Calculations on a (100) slab of CsLaCdN2 (space group Cmc21) (7.4 Å film) with DFT (PBEsol) yield an E_vac − E_VBM of 2.56 eV. With DFT (PBEsol), we obtain for SiTiN2 (space group R-3m) (remark: without LO-TO splitting) a maximum zone-center phonon frequency (no LO-TO splitting) of 761 cm^-1. With DFT (r2SCAN), we obtain for NaNbMoO6 (space group P21) a ρ_calc of 4.43 g/cc, a decomposition energy (negative if stable) of 42 meV atom⁻¹ and a crystal binding energy relative to isolated atoms of 5.79 eV per atom. With DFT (r2SCAN), we obtain for VBe4C3 (space group R-3m) (remark: the magnetic order is undecided) a net spin moment of 0.00 Bohr magnetons per atom.